compound; space group; functional; 5d-projected electron count per Ta site in the occupied bands; mean energy of the filled tantalum 5d states measured from the Fermi level [eV]; 3d-projected electron count per Ni site in the occupied bands; mean energy of the filled nickel 3d states measured from the Fermi level [eV]; 4d-projected electron count per Pd site in the occupied bands; mean energy of the filled palladium 4d states measured from the Fermi level [eV]
NiPd2Ta; Pmmn; r²SCAN; 3.9; -3.16; 8.9; -1.78; 9.2; -3.87